* ordered Hg<sub>0.5</sub>Cd<sub>0.5</sub>Se [Cm], electrons: HSE06 + spin-orbit coupling highest power factor over relaxation time (300 K) 0.88 ×10¹⁰ W/(m K² s), highest power factor over relaxation time (600 K) 2.5 ×10¹⁰ W/(m K² s), highest power factor over relaxation time (900 K) 4.6 ×10¹⁰ W/(m K² s)
* Ba<sub>3</sub>CrN<sub>3</sub> (barium chromium nitride) [P6<sub>3</sub>/m], electrons: HSE06 + spin-orbit coupling highest power factor over relaxation time (300 K) 1.1 ×10¹⁰ W/(m K² s), highest power factor over relaxation time (600 K) 1.4 ×10¹⁰ W/(m K² s), highest power factor over relaxation time (900 K) 1.7 ×10¹⁰ W/(m K² s)
* alpha-PbAlO(BO<sub>3</sub>), holes: HSE06 + spin-orbit coupling highest power factor over relaxation time (300 K) 5.2 ×10¹⁰ W/(m K² s), highest power factor over relaxation time (600 K) 14 ×10¹⁰ W/(m K² s), highest power factor over relaxation time (900 K) 23 ×10¹⁰ W/(m K² s)
* TlBr<sub>2</sub> (thallium bromide) [Pnna], holes: HSE06 + spin-orbit coupling highest power factor over relaxation time (300 K) 7.4 ×10¹⁰ W/(m K² s), highest power factor over relaxation time (600 K) 9.9 ×10¹⁰ W/(m K² s), highest power factor over relaxation time (900 K) 9.7 ×10¹⁰ W/(m K² s)
* In2 Se3 Te1 Zn1 [P1], electrons: HSE06 + spin-orbit coupling highest power factor over relaxation time (300 K) 1.5 ×10¹⁰ W/(m K² s), highest power factor over relaxation time (600 K) 4.9 ×10¹⁰ W/(m K² s), highest power factor over relaxation time (900 K) 12 ×10¹⁰ W/(m K² s)
* Cu2 Hg1 S2 Si1 Te2 [C2], holes: r2SCAN + spin-orbit coupling (remark: The undoped crystal's own electrons and holes change the coefficient by 10 μV/K or more up to 10¹⁸ per cm³ at 600 K and up to 10¹⁹ at 900 K, and the second set's often at heavier doping and lower temperature too. Those values, of which some even have their sign reversed, hang on the gap, and on giving electrons and holes the same relaxation time. r2SCAN usually makes a gap too narrow. HSE06 gives these bands a gap of 0.96 eV) highest power factor over relaxation time (300 K) 16 ×10¹⁰ W/(m K² s), highest power factor over relaxation time (600 K) 39 ×10¹⁰ W/(m K² s), highest power factor over relaxation time (900 K) 57 ×10¹⁰ W/(m K² s)
* Pb<sub>2</sub>ZrTiO<sub>6</sub> (lead zirconium titanium oxide) [P4mm], electrons: r2SCAN + spin-orbit coupling highest power factor over relaxation time (300 K) 13 ×10¹⁰ W/(m K² s), highest power factor over relaxation time (600 K) 29 ×10¹⁰ W/(m K² s), highest power factor over relaxation time (900 K) 44 ×10¹⁰ W/(m K² s)
* HfSnS3 [Pnma], electrons: HSE06 + spin-orbit coupling highest power factor over relaxation time (300 K) 14 ×10¹⁰ W/(m K² s), highest power factor over relaxation time (600 K) 29 ×10¹⁰ W/(m K² s), highest power factor over relaxation time (900 K) 42 ×10¹⁰ W/(m K² s)
* BaMgBiF (barium magnesium bismuth fluoride) [P4/nmm], electrons: HSE06 + spin-orbit coupling highest power factor over relaxation time (with a coefficient of at least 100 microvolt per K, 300 K) 2.9 ×10¹⁰ W/(m K² s), highest power factor over relaxation time (with a coefficient of at least 100 microvolt per K, 600 K) 12 ×10¹⁰ W/(m K² s), highest power factor over relaxation time (with a coefficient of at least 100 microvolt per K, 900 K) 41 ×10¹⁰ W/(m K² s)
* αII-VO(PO<sub>4</sub>), electrons: r2SCAN + spin-orbit coupling highest power factor over relaxation time (300 K) 13 ×10¹⁰ W/(m K² s), highest power factor over relaxation time (600 K) 20 ×10¹⁰ W/(m K² s), highest power factor over relaxation time (900 K) 19 ×10¹⁰ W/(m K² s)
* Sn<sub>3</sub>O<sub>4</sub> (tin oxide) [P2<sub>1</sub>/c], electrons: r2SCAN + spin-orbit coupling highest power factor over relaxation time (300 K) 7.3 ×10¹⁰ W/(m K² s), highest power factor over relaxation time (600 K) 18 ×10¹⁰ W/(m K² s), highest power factor over relaxation time (900 K) 29 ×10¹⁰ W/(m K² s)
* La1 O6 Pt1 Sb1 [P312], electrons: r2SCAN + spin-orbit coupling highest power factor over relaxation time (300 K) 15 ×10¹⁰ W/(m K² s), highest power factor over relaxation time (600 K) 26 ×10¹⁰ W/(m K² s), highest power factor over relaxation time (900 K) 28 ×10¹⁰ W/(m K² s)
* Cd4 S1 Se1 Te2 [I-42m], holes: HSE06 + spin-orbit coupling highest power factor over relaxation time (with a coefficient of at least 100 microvolt per K, 300 K) 4.8 ×10¹⁰ W/(m K² s), highest power factor over relaxation time (with a coefficient of at least 100 microvolt per K, 600 K) 21 ×10¹⁰ W/(m K² s)
* LiErGe [P-62m], electrons: r2SCAN + spin-orbit coupling (remark: The undoped crystal's own electrons and holes change the coefficient by 10 μV/K or more up to 10²⁰ per cm³ at 300 K, up to 10²⁰ at 600 K and up to 10²⁰ at 900 K, and the second set's often at heavier doping and lower temperature too. Those values hang on the overlap, and on giving electrons and holes the same relaxation time. r2SCAN can close a real gap. In the DFT code and without spin-orbit coupling, HSE06 gives these bands no gap) highest power factor over relaxation time (300 K) 4.0 ×10¹⁰ W/(m K² s), highest power factor over relaxation time (600 K) 10 ×10¹⁰ W/(m K² s), highest power factor over relaxation time (900 K) 15 ×10¹⁰ W/(m K² s)
* As4 Ge1 Hg2 Si1 [I-4], holes: r2SCAN + spin-orbit coupling (remark: The undoped crystal's own electrons and holes change the coefficient by 10 μV/K or more up to 10¹⁹ per cm³ at 300 K, up to 10¹⁹ at 600 K and up to 10²⁰ at 900 K, and the second set's often at heavier doping and lower temperature too. Those values, of which some even have their sign reversed, hang on the gap, and on giving electrons and holes the same relaxation time. r2SCAN usually makes a gap too narrow) highest power factor over relaxation time (with a coefficient of at least 100 microvolt per K, 300 K) 5.8 ×10¹⁰ W/(m K² s), highest power factor over relaxation time (with a coefficient of at least 100 microvolt per K, 600 K) 27 ×10¹⁰ W/(m K² s)
* NaCu<sub>3</sub>Te<sub>2</sub> (sodium copper telluride) [R-3m], electrons: HSE06 + spin-orbit coupling highest power factor over relaxation time (300 K) 11 ×10¹⁰ W/(m K² s), highest power factor over relaxation time (600 K) 33 ×10¹⁰ W/(m K² s), highest power factor over relaxation time (900 K) 63 ×10¹⁰ W/(m K² s)
* As1 Be1 P1 Sn1 [I2<sub>1</sub>2<sub>1</sub>2<sub>1</sub>], electrons: r2SCAN + spin-orbit coupling (remark: The undoped crystal's own electrons and holes change the coefficient by 10 μV/K or more up to 10¹⁸ per cm³ at 900 K, and the second set's often at heavier doping and lower temperature too. Those values hang on the gap, and on giving electrons and holes the same relaxation time. r2SCAN usually makes a gap too narrow. HSE06 gives these bands a gap of 1.33 eV) highest power factor over relaxation time (300 K) 9.5 ×10¹⁰ W/(m K² s), highest power factor over relaxation time (600 K) 38 ×10¹⁰ W/(m K² s), highest power factor over relaxation time (900 K) 80 ×10¹⁰ W/(m K² s)
* I1 O3 Tl1 [R3m], holes: HSE06 + spin-orbit coupling highest power factor over relaxation time (with a coefficient of at least 100 microvolt per K, 300 K) 4.5 ×10¹⁰ W/(m K² s)
* Cs<sub>2</sub>PdF<sub>6</sub> (cesium palladium fluoride) [Fm-3m], electrons: r2SCAN + spin-orbit coupling (remark: The electrons are so heavy that they may hop rather than move in bands, which the calculation assumes) highest power factor over relaxation time (300 K) 11 ×10¹⁰ W/(m K² s), highest power factor over relaxation time (600 K) 11 ×10¹⁰ W/(m K² s), highest power factor over relaxation time (900 K) 9.0 ×10¹⁰ W/(m K² s)
* Li2ZnSnSe4 [Pc], holes: HSE06 + spin-orbit coupling highest power factor over relaxation time (300 K) 6.5 ×10¹⁰ W/(m K² s), highest power factor over relaxation time (600 K) 17 ×10¹⁰ W/(m K² s), highest power factor over relaxation time (900 K) 24 ×10¹⁰ W/(m K² s)
* BaAl<sub>4</sub>S<sub>7</sub> (barium aluminum sulfide) [Pmn2<sub>1</sub>], electrons: HSE06 + spin-orbit coupling highest power factor over relaxation time (300 K) 9.6 ×10¹⁰ W/(m K² s), highest power factor over relaxation time (600 K) 26 ×10¹⁰ W/(m K² s), highest power factor over relaxation time (900 K) 41 ×10¹⁰ W/(m K² s)
* AgTiF5 [Immm], holes: r2SCAN + spin-orbit coupling highest power factor over relaxation time (300 K) 27 ×10¹⁰ W/(m K² s), highest power factor over relaxation time (600 K) 33 ×10¹⁰ W/(m K² s), highest power factor over relaxation time (900 K) 30 ×10¹⁰ W/(m K² s)
* B1 Ga1 H3 Na1 O10 P2 [C2/c], holes: HSE06 + spin-orbit coupling (remark: The holes are so heavy that they may hop rather than move in bands, which the calculation assumes) highest power factor over relaxation time (300 K) 9.0 ×10¹⁰ W/(m K² s), highest power factor over relaxation time (600 K) 12 ×10¹⁰ W/(m K² s), highest power factor over relaxation time (900 K) 12 ×10¹⁰ W/(m K² s)
* Ho(OH)3 [P63/m], electrons: HSE06 highest power factor over relaxation time (300 K) 3.0 ×10¹⁰ W/(m K² s), highest power factor over relaxation time (600 K) 8.2 ×10¹⁰ W/(m K² s), highest power factor over relaxation time (900 K) 14 ×10¹⁰ W/(m K² s)
* F1 O7 Ta3 [Cmmm], holes: HSE06 + spin-orbit coupling highest power factor over relaxation time (300 K) 16 ×10¹⁰ W/(m K² s), highest power factor over relaxation time (600 K) 30 ×10¹⁰ W/(m K² s), highest power factor over relaxation time (900 K) 44 ×10¹⁰ W/(m K² s)
* B2 Ba2 Mg1 O6 [R-3m], electrons: r2SCAN + spin-orbit coupling highest power factor over relaxation time (300 K) 14 ×10¹⁰ W/(m K² s), highest power factor over relaxation time (600 K) 32 ×10¹⁰ W/(m K² s), highest power factor over relaxation time (900 K) 64 ×10¹⁰ W/(m K² s)
* Ag2 B2 S3 Se1 [C2], electrons: r2SCAN + spin-orbit coupling highest power factor over relaxation time (with a coefficient of at least 100 microvolt per K, 300 K) 2.6 ×10¹⁰ W/(m K² s), highest power factor over relaxation time (with a coefficient of at least 100 microvolt per K, 600 K) 11 ×10¹⁰ W/(m K² s)
* Al4 As4 Cd1 Se1 [R3m], electrons: r2SCAN + spin-orbit coupling highest power factor over relaxation time (300 K) 9.3 ×10¹⁰ W/(m K² s), highest power factor over relaxation time (600 K) 24 ×10¹⁰ W/(m K² s), highest power factor over relaxation time (900 K) 41 ×10¹⁰ W/(m K² s)
* La2 O7 Si2 [P1], electrons: r2SCAN + spin-orbit coupling (remark: The electrons are so heavy that they may hop rather than move in bands, which the calculation assumes) highest power factor over relaxation time (300 K) 5.2 ×10¹⁰ W/(m K² s), highest power factor over relaxation time (600 K) 4.1 ×10¹⁰ W/(m K² s), highest power factor over relaxation time (900 K) 3.3 ×10¹⁰ W/(m K² s)
* BaSn<sub>2</sub>S<sub>5</sub> (barium tin sulfide) [Pccn], electrons: r2SCAN + spin-orbit coupling highest power factor over relaxation time (with a coefficient of at least 100 microvolt per K, 300 K) 2.5 ×10¹⁰ W/(m K² s)
* wurtzite-stannite Ag2ZnGeS4, CB electrons: HSE06 + spin-orbit coupling highest power factor over relaxation time (with a coefficient of at least 100 microvolt per K, 900 K) 8.8 ×10¹⁰ W/(m K² s)
* Al6 O12 Sr4 Te1 [I-43m], holes: r2SCAN + spin-orbit coupling (remark: The holes are so heavy that they may hop rather than move in bands, which the calculation assumes) highest power factor over relaxation time (300 K) 6.9 ×10¹⁰ W/(m K² s), highest power factor over relaxation time (600 K) 5.2 ×10¹⁰ W/(m K² s), highest power factor over relaxation time (900 K) 3.8 ×10¹⁰ W/(m K² s)